Simulation summary

Formula	Space group	Case	Method	Result
MgRuIr2Ga4	#166	-	r²SCAN	energy above the ground-state hull 105 meV per atom; cohesive energy 4.60 eV/atom; electronic density of states at the Fermi level N(E_F) 0.26 per eV per atom; γ_band 4.96 mJ/(mol K²); volumetric mass density 11.51 g/cm^3; formation enthalpy with spin-orbit coupling -0.387 eV/atom
Th5SbTe4	P4/mmm	element: Te	PBEsol, harmonic	ω_upper/ω_lower for the first phonon band gap (PBEsol, 1 if none) 1; harmonic ZPVE at the GGA-PBEsol level 19.3 meV per atom; PBEsol vibrational entropy S_vib at 298 K 434 J/(mol K); Te-projected mean phonon frequency from PBEsol 112 cm^-1; Te-sublattice mean force constant with the PBEsol functional 97 N/m; single-axis r.m.s. vibration amplitude of tellurium at 0 K calculated with the PBEsol functional 0.0354 Å
Ca2AgF6	#2	-	r²SCAN	constant-volume heat capacity at 50 K 34.2 J/(mol K); constant-volume heat capacity at 100 K 99.0 J/(mol K); constant-volume heat capacity at 200 K 171.9 J/(mol K); constant-volume heat capacity at 298 K 198.0 J/(mol K); constant-volume heat capacity at 600 K 216.9 J/(mol K); constant-volume heat capacity at 1000 K 221.4 J/(mol K)
Co2NiPt6	#69	-	r²SCAN	energy above the ground-state hull 0.0 meV per atom; cohesive energy 5.50 eV/atom; electronic density of states at the Fermi level N(E_F) 0.68 per eV per atom; γ_band 14.31 mJ/(mol K²); volumetric mass density 17.81 g/cm^3; formation enthalpy with spin-orbit coupling -0.126 eV/atom
CaIrSb	Pnma	-	r²SCAN	energy above the ground-state hull 20 meV per atom; cohesive energy 4.68 eV/atom; electronic density of states at the Fermi level N(E_F) 0.47 per eV per atom; γ_band 3.33 mJ/(mol K²); volumetric mass density 9.07 g/cm^3; formation enthalpy with spin-orbit coupling -0.745 eV/atom
Y2Sc2C3	#12	-	r²SCAN	energy above the ground-state hull 64 meV per atom; cohesive energy 6.07 eV/atom; electronic density of states at the Fermi level N(E_F) 0.11 per eV per atom; γ_band 1.82 mJ/(mol K²); volumetric mass density 4.08 g/cm^3
Tb5Si3C	#193	-	r²SCAN	energy above the ground-state hull 51 meV per atom; electronic density of states at the Fermi level N(E_F) 0.76 per eV per atom; γ_band 16.02 mJ/(mol K²); volumetric mass density 7.32 g/cm^3
Mg6In5Ga	#65	-	r²SCAN	energy above the ground-state hull 14 meV per atom; cohesive energy 2.22 eV/atom; electronic density of states at the Fermi level N(E_F) 0.37 per eV per atom; γ_band 10.3 mJ/(mol K²); volumetric mass density 4.97 g/cm^3
CoTeO4	#14	-	r2SCAN+U	phonon entropy at 50 K 4.2 J/(mol K); phonon entropy at 100 K 21.0 J/(mol K); phonon entropy at 200 K 64.2 J/(mol K); phonon entropy at 298 K 103.8 J/(mol K); phonon entropy at 600 K 192.0 J/(mol K); phonon entropy at 1000 K 264.0 J/(mol K)
ZnBeSe2	#156	-	r²SCAN	constant-volume heat capacity at 50 K 23.6 J/(mol K); constant-volume heat capacity at 100 K 51.2 J/(mol K); constant-volume heat capacity at 200 K 78.0 J/(mol K); constant-volume heat capacity at 298 K 88.4 J/(mol K); constant-volume heat capacity at 600 K 96.4 J/(mol K); constant-volume heat capacity at 1000 K 98.4 J/(mol K)
Pd5Cu5Ag2	#2	-	r²SCAN	energy above the ground-state hull 62 meV per atom; cohesive energy 3.86 eV/atom; electronic density of states at the Fermi level N(E_F) 0.31 per eV per atom; γ_band 8.9 mJ/(mol K²); volumetric mass density 10.56 g/cm^3
V3Cu2N	#213	-	r²SCAN	energy above the ground-state hull 39 meV per atom; cohesive energy 4.94 eV/atom; electronic density of states at the Fermi level N(E_F) 0.83 per eV per atom; γ_band 11.82 mJ/(mol K²); volumetric mass density 7.33 g/cm^3
Ti2CrIr2CuGa2	P-4m2	P-4m2 order with 67% unlike pairs	PBEsol+DMFT	Sommerfeld coefficient γ 14.848 mJ/(mol K²)
TiTaSi	P-62m	-	r²SCAN	energy above the ground-state hull 24 meV per atom; cohesive energy 6.43 eV/atom; electronic density of states at the Fermi level N(E_F) 0.59 per eV per atom; γ_band 4.17 mJ/(mol K²); volumetric mass density 9.09 g/cm^3; formation enthalpy with spin-orbit coupling -0.654 eV/atom
BaCaSc2F10	#139	-	r²SCAN	phonon entropy at 50 K 21 J/(mol K); phonon entropy at 100 K 80 J/(mol K); phonon entropy at 200 K 214 J/(mol K); phonon entropy at 298 K 325 J/(mol K); phonon entropy at 600 K 547 J/(mol K); phonon entropy at 1000 K 721 J/(mol K)
MgMnVF6	P42nm	-	r2SCAN+U	phonon entropy at 50 K 10.8 J/(mol K); phonon entropy at 100 K 47.7 J/(mol K); phonon entropy at 200 K 131.4 J/(mol K); phonon entropy at 298 K 200.7 J/(mol K); phonon entropy at 600 K 343.8 J/(mol K); phonon entropy at 1000 K 455.4 J/(mol K)
Sr2Pd2Ga	Fdd2	-	r²SCAN	energy above the ground-state hull 0.0 meV per atom; cohesive energy 3.64 eV/atom; electronic density of states at the Fermi level N(E_F) 0.52 per eV per atom; γ_band 6.15 mJ/(mol K²); volumetric mass density 6.26 g/cm^3
Nb4InAlC2	P-6m2	-	r²SCAN	energy above the ground-state hull 6 meV per atom; cohesive energy 6.42 eV/atom; electronic density of states at the Fermi level N(E_F) 0.44 per eV per atom; γ_band 8.32 mJ/(mol K²); volumetric mass density 7.34 g/cm^3
Eu6ClF13	#143	-	PET-OMat, by thermodynamic integration	melting point predicted by a universal machine-learning interatomic potential 735 K; uMLIP-predicted latent heat of melting 98 kJ/mol; ΔV_fus/V from a universal MLIP 1.1 %
Al5P3Sb2	I-4m2	-	r²SCAN	lowest zone-center optical phonon frequency (negative if imaginary) 60.33 cm^-1; α_V/3 (300 K) 3.564 ppm/°C; heat-capacity-weighted average of the mode Grüneisen parameters at 300 K 0.524; heat capacity at constant pressure (300 K) 215.6 J/(mol K); standard entropy at 298.15 K 258.6 J/(mol K)
CrV3P4	#6	under biaxial strain of +1% in the (001) plane	PBEsol+DMFT	Sommerfeld coefficient γ 12.680 mJ/(mol K²)
La8Rh5Au	#82	-	r²SCAN	energy above the ground-state hull 0.0 meV per atom; cohesive energy 5.19 eV/atom; electronic density of states at the Fermi level N(E_F) 0.25 per eV per atom; γ_band 8.3 mJ/(mol K²); volumetric mass density 8.13 g/cm^3; formation enthalpy with spin-orbit coupling -0.753 eV/atom
Co2PuI8	#2	-	r2SCAN+U+rVV10	energy above the ground-state hull 72 meV per atom; electronic density of states at the Fermi level N(E_F) 0.57 per eV per atom; γ_band 14.7 mJ/(mol K²); volumetric mass density 5.32 g/cm^3; formation enthalpy with spin-orbit coupling -0.588 eV/atom
NiMnO2(OH)	#36	-	r2SCAN+U	phonon entropy at 50 K 3.0 J/(mol K); phonon entropy at 100 K 16.2 J/(mol K); phonon entropy at 200 K 52.8 J/(mol K); phonon entropy at 298 K 87.0 J/(mol K); phonon entropy at 600 K 166.2 J/(mol K); phonon entropy at 1000 K 233.4 J/(mol K)